Calculated properties

We ran vdW-DF2 on Cs2K2Cd4As3P in Cm (remark: doubtful: it includes the strain energy of another functional's geometry) and found that its ΔE_mix vs. P3̄m1 CsKCd₂P₂ and P3̄m1 CsKCd₂As₂ is 2.794 meV per atom.